Simulation summary

1. SrNiAgGa (#160): r2SCAN lowest Γ-point phonon frequency excluding acoustic modes (imaginary reported as negative) 77.70 cm^-1
2. NiMn2S4 (Imma), (110) surface: RPBE RPBE-calculated carbon adsorption energy ΔE_C* 3.02 eV
3. Zr4Rh (I4/m): r2SCAN reflectivity at 450 nm 53 %, reflectivity at 550 nm 58 %, reflectivity at 633 nm 61 %, reflectivity at 650 nm 62 %
4. Cu2InGaO4 (P-3m1), interstitial H, in the growth that favours it most: r2SCAN with HSE06 band edges formation energy ΔE_f with the Fermi level at the center of the bandgap 1.49 eV